Calculated properties

[r2SCAN, harmonic, at constant volume] Cu₃Y₃Sb₄ [I4̄3d, cubic]: harmonic vibrational heat capacity at 298 K calculated with r2SCAN = 240 J/(mol K)
[r2SCAN, harmonic, at constant volume] CaNiH3 [Pm-3m]: harmonic vibrational heat capacity at 298 K calculated with r2SCAN = 63.5 J/(mol K)
[r2SCAN+rVV10, harmonic, at constant volume] Tl2HgO2 [C2/m]: harmonic vibrational heat capacity at 298 K calculated with r2SCAN = 112.0 J/(mol K)
[r2SCAN+D4, harmonic, at constant volume] TiS₂C₂N₂Cl₂ [P1̄, triclinic]: harmonic vibrational heat capacity at 298 K calculated with r2SCAN = 171.9 J/(mol K)
[r2SCAN, harmonic, at constant volume] LuRh2Ge2 [I4/mmm], element: Lu: harmonic vibrational heat capacity at 298 K calculated with r2SCAN = 117.5 J/(mol K)
[r2SCAN, harmonic, at constant volume] SnLi₅ [P6/mmm, hexagonal]: harmonic vibrational heat capacity at 298 K calculated with r2SCAN = 132.0 J/(mol K)
[r2SCAN, harmonic, at constant volume] CaF2 [Fm-3m]: harmonic vibrational heat capacity at 298 K calculated with r2SCAN = 65.1 J/(mol K); vs experiment: heat capacity 67.03 J/(mol K)
[r2SCAN, harmonic, at constant volume] WTeO6 [R-3], element: Te: harmonic vibrational heat capacity at 298 K calculated with r2SCAN = 144.0 J/(mol K)
[r2SCAN+rVV10, harmonic, at constant volume] Ac₃Fr₂SbPo₄ [R3̄m, rhombohedral]: harmonic vibrational heat capacity at 298 K calculated with r2SCAN = 247 J/(mol K)
[r2SCAN, harmonic, at constant volume] In₄PtLa [Cmcm, orthorhombic]: harmonic vibrational heat capacity at 298 K calculated with r2SCAN = 146.4 J/(mol K)
[r2SCAN+rVV10, harmonic, at constant volume] PtPdBr₄ [R3̄, rhombohedral]: harmonic vibrational heat capacity at 298 K calculated with r2SCAN = 143.4 J/(mol K)
[r2SCAN, harmonic, at constant volume] CuMgAs [P4/nmm, tetragonal]: harmonic vibrational heat capacity at 298 K calculated with r2SCAN = 70.8 J/(mol K)
[r2SCAN, harmonic, at constant volume] CuBO2 [I-42d]: harmonic vibrational heat capacity at 298 K calculated with r2SCAN = 62.8 J/(mol K)
[r2SCAN, harmonic, at constant volume] Cu₂BaAs₂ [I4/mmm, tetragonal]: harmonic vibrational heat capacity at 298 K calculated with r2SCAN = 120.5 J/(mol K)
[r2SCAN+rVV10, harmonic, at constant volume] diniobium pentoxide (Nb2O5) [C2/m, monoclinic]: harmonic vibrational heat capacity at 298 K calculated with r2SCAN = 129.5 J/(mol K); vs experiment: Nb2O5 (phase not stated): heat capacity 132.1 J/(mol K) (298 K)
[r2SCAN, harmonic, at constant volume] BeRh₂ [I4/mmm, tetragonal]: harmonic vibrational heat capacity at 298 K calculated with r2SCAN = 64.8 J/(mol K)